First-principles data

* CsClF (I4/mcm): r2SCAN conventional cell volume 688.8 Å³, number of formula units Z 8
* YNi2Zn (R-3m): BLYP volume of the unit cell (hexagonal axes) 210.3 Å³, number of formula units Z 3, volume per atom 17.52 Å³
* rock-salt RbH (Fm-3m): PET-OMATPES (a learned potential that was trained on r²SCAN), at its own relaxed structure and not DFT's volume of the conventional unit cell 216.2 Å³, number of atoms in the cell 8
* Y3Ni3Sb4 (I-43d): PBE conventional cell volume 854.0 Å³, number of atoms in the cell 40